Task: estimate the HSE06 result for a boron substitutional on silicon paired with a phosphorus substitutional on silicon in beta-silicon nitride [P63/m, no. 176] (remark: some electrons of B_Si–P_Si(-4) may be the host's own; B_Si–P_Si(-4) may not be converged).
Answer: M_tot (q = -4) 0 μ_B

Task: estimate the HSE06 result for P on Ge's site next to interstitial O in diamond-cubic Ge [Fd-3m].
Answer: M_tot (q = +1) 0 μ_B

Q: What does HSE06 give for Sb on Sn's site next to a vacancy of O in rutile SnO2 [P42/mnm]?
A: The M_tot (q = +3) is 0 μ_B and the M_tot (q = +1) is 0 μ_B.

Task: estimate the HSE06 result for a hafnium substitutional on indium paired with an oxygen interstitial in cubic indium oxide.
Answer: M_tot (q = +2) 1 μ_B, M_tot (q = +1) 0 μ_B and M_tot (q = -1) 0 μ_B

Q: What does HSE06 give for a vacancy of O next to interstitial H in ZrSiO4 [I41/amd] (remark: the atom fills the vacancy)?
A: The M_tot (q = +1) is 0 μ_B.

Task: estimate the HSE06 result for a silicon vacancy paired with hydrogen in an interstitial position in 4H-silicon carbide (remark: v_Si–H_i can rearrange into a lower defect; another spin is within 0.1 eV).
Answer: M_tot (q = -1) 2 μ_B

Task: estimate the HSE06 result for a nitrogen substitutional on oxygen paired with an oxygen vacancy in hafnon (hafnium silicate) (remark: the host may rearrange around N_O–v_O(+7); N_O–v_O(+7) may not be converged).
Answer: M_tot (q = +7) 0 μ_B

Q: What does HSE06 give for a substitutional oxygen dopant paired with a carbon vacancy in carbon (C) [Fd-3m, no. 227] (remark: another spin is within 0.1 eV)?
A: The M_tot (q = -1) is 3 μ_B and the M_tot (q = -2) is 2 μ_B.